Crystal; Symmetry; Functional; Result
CaMgAgAuZn; C2221; DFT-PBEsol; "unit-cell volume (Z = 4) 413.9 Å³; volume per atom 20.69 Å³"
α-Sc; -; DFT (LDA); "unit-cell volume 45.73 Å³; number of atoms in the cell 2"
Sc3PdO; Pm-3m, #221; DFT (r2SCAN); "unit-cell volume 81.90 Å³; number of atoms in the cell 5; volume per atom 16.38 Å³"
UIrAl; P-62m; SevenNet-l3i5 (machine-learned potential); "unit-cell volume 169.8 Å³; number of formula units Z 3; volume per atom 18.87 Å³"
In; I4/mmm; DFT-PBEsol; "unit-cell volume (2 atoms) 51.72 Å³; volume per atom 25.86 Å³"
Ag5Au4Zn2; C2/m, #12; DFT (r2SCAN); unit-cell volume (22 atoms) 368.5 Å³
Ba4Nb2O9; P6_3/m, #176; DFT (r2SCAN); unit-cell volume (Z = 2) 531.3 Å³
La2Ir3Pt; R-3m, #166; DFT (r2SCAN); "unit-cell volume (hexagonal axes) 345.8 Å³; number of formula units Z 3; volume per atom 19.21 Å³"
Mg4GeS5; R-3m, #166; DFT (r2SCAN); "unit-cell volume (hexagonal axes) 545.1 Å³; number of atoms in the cell 30"
PbSiAs2; R3m, #160; PBE+D3(BJ); "unit-cell volume (hexagonal axes) 337.9 Å³; number of atoms in the cell 12"
Rb3NaW2O8; P-3m1; DFT (r2SCAN); "unit-cell volume 258.7 Å³; number of formula units Z 1; volume per atom 18.48 Å³"
V2Co3Pd; C2, #5; PET-OMat-S (machine-learned potential); "unit-cell volume 146.7 Å³; number of formula units Z 2; volume per atom 12.22 Å³"
ZrSe; P6_3/mmc, #194; DFT (LDA); unit-cell volume (Z = 2) 75.56 Å³
La4MgAg5; P4/mmm, #123; DFT (r2SCAN); unit-cell volume (10 atoms) 258.9 Å³
AgAlGeSe4; I-4, #82; PET-OMat-S (machine-learned potential); "unit-cell volume (Z = 2) 367.7 Å³; volume per atom 26.27 Å³"
BiPtSe; R3m, #160; r2SCAN+D4; "unit-cell volume (hexagonal axes) 235.2 Å³; number of atoms in the cell 9; volume per atom 26.13 Å³"